tetragonal LiCoAs in P4/nmm, #129 was studied in r2SCAN, where its cell volume per atom equals 14.0 Å3/atom.
trigonal MgBeSe2 in P3m1, #156 was studied in PBEsol, where its effective mass of electrons equals 0.21 m₀.
Ba3Y2Th3O12 in P-3m1 was studied in r2SCAN, where its formation enthalpy equals -3.64 eV per atom.
Within VASP (vdW-DF2), CH2ClI is found to have a crystal lattice energy of 59.2 kJ/mol.
Within r2SCAN+rVV10, KRhAs in P4/nmm is found to have a cell volume per atom of 27.8 Å3/atom.
orthorhombic ordered Na0.25Li0.75H in Cmmm, #65 was studied in r2SCANh, where its calculated E_g equals 4.77 eV.
In the lab, MnF2 (P42/mnm) shows a density of 3.98 g/cm³ (single crystal). Within r2SCAN+U, MnF2 in Aea2 is found to have a ρ_calc of 4.31 g/cm3 and an energy relative to competing phases of 22 meV/atom.
A 2D form of hexagonal MoSeTe in P63mc, #186 (2-layer) was studied in PBE+D3(BJ), where its cleaving energy equals 0.65 J m⁻².